Computed values

TiNbSn [#63] was studied in DFT (r2SCAN), where its Ti spin moment magnitude (with SOC) equals 0.48 Bohr magnetons. SiH$_3$Cl [#36] (at a pressure of 4 GPa) was studied in r2SCAN+D3(BJ), where its frequency of the lowest Γ-point optical mode (negative values denote imaginary frequencies) equals 72.20 cm⁻¹. Within DFT (r2SCAN), O$_{\mathrm{i}}$ in amorphous silicon-oxygen (33.3 at.% Si and 66.7 at.% O) (site-averaged, E$_F$ at the VBM, chemical potential referenced to molecular O$_2$) (remark: the same calculation in HSE06 failed its lab check; a learned potential made the glass) is found to have a formation energy of the +1 charge state of 0.94 eV, a formation energy of the 0 charge state of 1.13 eV, a formation energy of the -1 charge state of 4.25 eV and a formation energy of the -2 charge state of 7.93 eV. BeHg2ZnTe4 [Pmm2] was studied in GW (G0W0 from r2SCAN), where its calculated minimum direct energy gap equals 1.257 eV.